Task: estimate the GGA-PBEsol result for orthorhombic Al2PSb [Pmc2_1].
Answer: conventional cell volume 196.0 Å³ and number of formula units Z 2

Task: estimate the r²SCAN result for Zr6RuRhCu [I4cm].
Answer: conventional cell volume (Z = 4) 702.4 Å³

Task: estimate the r2SCAN+rVV10 result for tetragonal Ga3SbAs2 [P4_2/mmc].
Answer: cell volume 295.1 Å³ and number of formula units Z 2

Task: estimate the r²SCAN result for GaAl2N3 [I-4m2].
Answer: unit-cell volume 128.9 Å³ and number of formula units Z 2